First-principles data

At the DFT-HSE06 level, NaH$_3$Se$_2$O$_6$ (sodium trihydrogen selenite) [P2$_1$/c] shows a calculated E$_g$ of 6.00 eV. Experiment gives it an optical gap of 4.9 eV (single crystal, 298 K, approximate value, optical absorption edge).